1T-VCl₂ by HSE06 hybrid DFT => calculated band gap 4.33 eV
C24H22FeN4O2 (P-1) by r²SCAN+rVV10 => calculated band gap 2.80 eV
Ge2TeS (P21/m) by G0W0 with spin-orbit coupling => calculated band gap 0.97 eV
Ti3Nb2Al2 (R-3m), (10-11) surface, 7.6 Å film by r2SCAN meta-GGA => calculated band gap 0.00 eV